Calculated properties

Sn₃Si₅ (space group Pmm2); GGA-PBE; unit cell volume (8 atoms): 206.5 Å³
SnSiO₄ (space group Cmmm); PET-OMAD-S (machine-learned potential); unit cell volume: 119.2 Å³; number of formula units Z: 2
Nb₂Ti₃V₄ (space group P3̄m1); GGA-PBEsol; unit cell volume (Z = 1): 136.4 Å³
ScPd₄CuGa₂ (space group P4/mmm); r2SCAN+D3(BJ)-ATM; unit cell volume: 117.2 Å³; number of formula units Z: 1; volume per atom: 14.65 Å³
HfSn3O8 (space group Cmmm); r2SCAN meta-GGA; unit cell volume: 293.6 Å³; number of atoms in the cell: 24
NbSe₂I₂ (space group C2/m); PET-OMAD-S+D3(BJ) (machine-learned potential) (remark: doubtful: it relaxed to a cell whose proportions differ from the given one's by over 8%); unit cell volume (Z = 4): 526.3 Å³
BaPbSn (space group P2₁/m); r2SCAN+rVV10; unit cell volume (Z = 2): 216.9 Å³; volume per atom: 36.15 Å³
MgHf2Pd3 (space group P4/mmm); r2SCAN meta-GGA; unit cell volume (6 atoms): 105.8 Å³; volume per atom: 17.63 Å³
Cs₂AuBr (space group R3̄m); HSE06 hybrid DFT; unit cell volume (hexagonal axes): 610.0 Å³; number of formula units Z: 3
MnAg5Al (space group P4/mmm); HSE12; unit cell volume: 129.3 Å³; number of atoms in the cell: 7
MoPt2-type WPt₂; r2SCAN meta-GGA; unit cell volume (6 atoms): 90.90 Å³
MnCo₂InN (space group P4/mmm); MACE-MPA-0 (machine-learned potential); unit cell volume (5 atoms): 58.57 Å³; volume per atom: 11.71 Å³
NiPt (space group P2); MACE-MPA-0 (machine-learned potential); unit cell volume (8 atoms): 108.4 Å³
AgCu₂AuSn₂ (space group I4mm); PET-OMat-S (machine-learned potential); unit cell volume: 224.7 Å³; number of formula units Z: 2
La₅Bi₄Se (space group Immm); r2SCAN+rVV10; unit cell volume: 694.4 Å³; number of atoms in the cell: 20
In2ZrS4Cl2 (space group P-3m1); HSE06+D3; unit cell volume: 205.6 Å³; number of atoms in the cell: 9; volume per atom: 22.84 Å³
K₂GeTeO₆ (space group R3); HSE06 hybrid DFT; unit cell volume (hexagonal axes, Z = 3): 429.0 Å³
2H-carborundum (space group P6₃mc); GGA-PBEsol; unit cell volume: 41.41 Å³; number of formula units Z: 2; volume per atom: 10.35 Å³
Na2CuBr4 (space group C2/m); r2SCAN+rVV10; unit cell volume: 379.7 Å³; number of atoms in the cell: 14
BaZrSn₂O₆ (space group P4mm); MACE-MPA-0 (machine-learned potential); unit cell volume (10 atoms): 150.7 Å³
TaMo₂Si₂C₅ (space group P3m1); r2SCAN meta-GGA; unit cell volume: 120.9 Å³; number of atoms in the cell: 10
Mo₄IrRhNi₂ (space group P4/mmm); GGA-PBEsol; unit cell volume (8 atoms): 108.9 Å³
InGaSTe (space group P3̄m1); DFT-LDA; unit cell volume: 215.0 Å³; number of formula units Z: 2
iron diantimonide (FeSb₂) (space group Pnnm); r2SCAN meta-GGA; unit cell volume (Z = 2): 126.8 Å³; volume per atom: 21.13 Å³